First-principles data

Crystal	Symmetry	Method	Curie Weiss temperature [K]
Fe1 O6 Sr3 Y1	R-3c	r2SCAN+U	-14